First-principles data

Calculations on Ti on V's site in V2O5 in C2/m with r2SCAN+rVV10 with HSE06 band edges yield a trap level Et − Ev (+2/+1) of 1.13 eV, a trap level Et − Ev (+1/−1) of 1.45 eV and a trap depth Ec − Et (+1/−1) of 1.69 eV.
With r2SCAN+rVV10 with HSE06 band edges, we obtain for a C-for-O substitution in O7SeTe2 in #31 (site 2a: 0 0.66 0.56) a trap level Et − Ev (+2/0) of 1.91 eV, a trap depth Ec − Et (+2/0) of 2.64 eV, a trap level Et − Ev (−1/−2) of 2.85 eV and a trap depth Ec − Et (−1/−2) of 1.69 eV.
With r2SCAN+rVV10 with HSE06 band edges, we obtain for a Hg-on-Cu antisite defect in AlCuHg2Se4 in #82 a trap level Et − Ev (+1/0) of 0.87 eV and a trap depth Ec − Et (+1/0) of 0.00 eV.
With DD-RSH-CAM, we obtain for Se vacancy in Ag2InAlSe4 in I-4 a trap level Et − Ev (+2/0) of 0.94 eV, a trap depth Ec − Et (+2/0) of 1.17 eV, a trap level Et − Ev (0/−1) of 1.99 eV and a trap depth Ec − Et (0/−1) of 0.11 eV.
With r2SCAN+rVV10 with HSE06 band edges, we obtain for an Al-for-Ge substitution in Ba2GeS4 in #62 (remark: The perfect crystal gains by a distortion that a defect or a carrier set off in another calculation, so it is probably unstable at 0 K, and these numbers are for the undistorted form) a trap level Et − Ev (0/−1) of 0.93 eV and a trap depth Ec − Et (0/−1) of 2.44 eV.
Calculations on a Ge-on-Cd antisite defect in chalcopyrite cadmium germanium arsenide with DD-RSH-CAM (remark: further charges may be stable) yield a trap level Et − Ev (+2/+1) of 0.52 eV and a trap depth Ec − Et (+2/+1) of 0.07 eV.
Calculations on interstitial H in InAsS3 in Pnma with HSE (remark: further charges may be stable) yield a trap level Et − Ev (+1/−1) of 1.58 eV and a trap depth Ec − Et (+1/−1) of 0.08 eV.
With r2SCAN with HSE06 band edges, we obtain for a vacancy on the Ag sublattice in Ag2S4SiSr in #23 (remark: Its formation energy is below zero at every Fermi level, so either the crystal takes up this defect in bulk, or a competing phase that would limit it isn't listed) a trap level Et − Ev (0/−1) of 0.04 eV and a trap depth Ec − Et (0/−1) of 1.67 eV.
With HSE, we obtain for a native O interstitial in calcium stannate in #148 (remark: further charges may be stable) a trap level Et − Ev (+3/+2) of 0.13 eV, a trap depth Ec − Et (+3/+2) of 4.67 eV, a trap level Et − Ev (+2/+1) of 0.62 eV, a trap depth Ec − Et (+2/+1) of 4.17 eV, a trap level Et − Ev (+1/0) of 1.11 eV and a trap depth Ec − Et (+1/0) of 3.68 eV.
With DD-RSH-CAM, we obtain for a Mg-for-Ga substitution in zinc-blende gallium phosphide a trap level Et − Ev (0/−1) of 0.06 eV and a trap depth Ec − Et (0/−1) of 2.26 eV. When GaP (F-43m) is measured, the defect level above the valence band is 60 meV (for Mg, acceptor, Ga site, low temperature) and the defect level above the valence band is 0.06 eV (for Mg, acceptor).
Calculations on a Mg-for-Y substitution in Ga2O9Y4 in #14 (Wyckoff 4e, x = 0.27, y = 0.1, z = 0.8) with r2SCAN with HSE06 band edges yield a trap level Et − Ev (0/−1) of 1.33 eV and a trap depth Ec − Et (0/−1) of 4.00 eV.
With HSE, we obtain for O on N's site in InGa3N4 in P3m1 (site 1b at 1/3 2/3 0.92) a trap level Et − Ev (+1/0) of 1.84 eV and a trap depth Ec − Et (+1/0) of 0.02 eV.